DFT results

HfZr3Si4O4 in I4mm
functional: MACE-MPA-0 (machine-learned potential)
volume of the conventional unit cell: 319.2 Å³
number of formula units Z: 2

YFe3 in R-3m
functional: PET-OMat-S (machine-learned potential)
conventional cell volume (hexagonal axes): 541.8 Å³
number of atoms in the cell: 36
volume per atom: 15.05 Å³

LiH4PCO3 in P21/c
functional: SevenNet-0+D3(BJ) (machine-learned potential)
unit-cell volume (Z = 4): 387.0 Å³
volume per atom: 9.675 Å³

spinel CdGa2O4 in Fd-3m
functional: PBEsol
unit-cell volume (56 atoms): 640.1 Å³

GeMgP2 in I-42d
functional: PBEsol+D3(BJ)
cell volume: 343.4 Å³
number of formula units Z: 4

Ga3InN4 in Pmn21
functional: HSE06
cell volume: 196.6 Å³
number of formula units Z: 2

Ca2CdCl8Pb in P2/m
functional: r2SCAN+rVV10
unit cell volume: 331.0 Å³
number of atoms in the cell: 12

Al2CaTe4 in I422
functional: r2SCAN
volume of the unit cell (14 atoms): 449.0 Å³
volume per atom: 32.07 Å³

Bi2O6SrZr in R3
functional: SevenNet-l3i5 (machine-learned potential)
volume of the unit cell (hexagonal axes, Z = 3): 488.2 Å³

Al5DyNiPt3 in Cm
functional: r2SCAN
volume of the conventional unit cell (20 atoms): 315.2 Å³
volume per atom: 15.76 Å³

AcAl(PO4)2 in C2/m
functional: r2SCAN
volume of the unit cell (Z = 2): 298.1 Å³

SrLa2O2F4 in I4/mmm
functional: SevenNet-0+D3(BJ) (machine-learned potential)
unit cell volume (Z = 2): 268.1 Å³

PbSn2 in I41/amd
functional: r2SCAN
unit cell volume (12 atoms): 450.2 Å³

CdCl8Cu3 in C2/m
functional: r2SCAN+rVV10
unit cell volume (24 atoms): 526.1 Å³

ZrOTe in P-4m2
functional: PBE
cell volume: 150.4 Å³
number of formula units Z: 2

Ge3N8Si3 in Pm
functional: PBE
unit cell volume (14 atoms): 163.6 Å³

Al3Au4 in I4/mmm
functional: r2SCAN+SOC
conventional cell volume: 228.7 Å³
number of atoms in the cell: 14

AsNb in I41md
functional: PBE
cell volume (8 atoms): 143.6 Å³

BaCaTi2O6 in I-42m
functional: LDA
volume of the conventional unit cell: 232.9 Å³
number of formula units Z: 2

F7NpRb3 in Cm
functional: r2SCAN
conventional cell volume (22 atoms): 470.8 Å³

V3C2 in Cmcm
functional: PBEsol
unit cell volume: 190.3 Å³
number of formula units Z: 4

CuGa2Pt2 in P-3m1
functional: TM
remark: doubtful: the cell isn't fully relaxed
unit-cell volume (5 atoms): 78.08 Å³
volume per atom: 15.62 Å³

B3Ca4O10Y in Cm
functional: r2SCAN
conventional cell volume (36 atoms): 445.3 Å³
volume per atom: 12.37 Å³

Al3Ge3Ni4Ta2 in I4/mmm
functional: PBEsol
volume of the unit cell (Z = 2): 319.2 Å³

ZrNb3N4 in I4/mmm
functional: r2SCAN
volume of the unit cell: 176.7 Å³
number of formula units Z: 2

Li3Pd4Sc3Te14 in P3m1
functional: r2SCAN+rVV10
volume of the conventional unit cell (Z = 1): 604.3 Å³

AgGaSSe in P21/c
functional: PBE
unit-cell volume (Z = 4): 354.6 Å³

NbSe8Ta in P422
functional: PBEsol
cell volume: 225.4 Å³
number of formula units Z: 1
volume per atom: 22.54 Å³

AlCOSc in P-3m1
functional: r2SCAN+rVV10
conventional cell volume (8 atoms): 92.64 Å³

AlBi4Ga3 in P-43m
functional: PBEsol
unit cell volume: 254.5 Å³
number of formula units Z: 1

KScSn2O6 in Amm2
functional: MACE-MPA-0 (machine-learned potential)
unit cell volume: 277.1 Å³
number of atoms in the cell: 20

Co3Pd2Ru in R3m
functional: r2SCAN
cell volume V (hexagonal axes, 18 atoms): 231.1 Å³
volume per atom: 12.84 Å³